DFT results

orthorhombic MoLa2C2 (Pnma) was studied in r2SCAN, where its states at the Fermi level equals 0.51 per eV per atom.
Within r2SCAN, tetragonal Pt5Mg2B (I4mm) is found to have an elastic constant (C11) of 315 GPa, an elastic constant (C12) of 118 GPa, an elastic constant (C13) of 98.2 GPa, an elastic constant (C33) of 170 GPa, an elastic constant (C44) of 60.1 GPa and an elastic constant (C66) of 45.7 GPa.
Within PBEsol, orthorhombic RhV (Pmma) (with the lattice vectors of NbRh) is found to have a net magnetic moment of 0.4 μB/atom.
orthorhombic PtMgCa (Pnma) was studied in r2SCAN, where its electrons per atom (filled shells, Pt 5d) equals 9.6 and its band centre from the Fermi level (filled shells, Pt 5d) equals -3.11 eV.